Calculated properties

crystal  symmetry  functional  result
MoNbSe4  #51  rev-vdW-DF2  density of states within about 0.4 eV of the Fermi level 0.573 states/eV per atom
pyrochlore bismuth stannate  -  r²SCAN  energy above hull 22 meV/atom; cohesive energy 4.43 eV/atom; density 8.50 g/cm³; formation energy with spin-orbit coupling -1.511 eV/atom